First-principles data

According to DFT (r2SCAN), SrBaZr2O6 (P4/mmm) has a unit-cell volume of 145.9 Å³ and a number of atoms in the cell of 10. According to r²SCAN+rVV10, CsCuThTe3 (Cmcm, no. 63) has a unit-cell volume (24 atoms) of 862.3 Å³. At the r²SCAN+D3(BJ)-ATM+SOC level, K3Rb3H4F2 (C2, no. 5) shows a unit-cell volume of 543.2 Å³, a number of formula units Z of 2 and a volume per atom of 22.63 Å³. According to PBE+D3(BJ), SnNbSe2Te2 (P3m1, no. 156) has a unit-cell volume (Z = 1) of 153.1 Å³.